Computed values

Task: estimate the r2SCAN+rVV10 result for BeIn2Cl4 (I-42m, no. 121).
Answer: effective mass of conduction electrons within the a–b plane 0.77 m0 and electron effective mass along [001] 0.023 m0

Task: estimate the PBEsol result for Ir2PdGa3(101) surface (P4/mmm, no. 123) (14.0 Å film).
Answer: density of states N(E) averaged over approximately EF ± 0.2 eV 0.370 states/eV per atom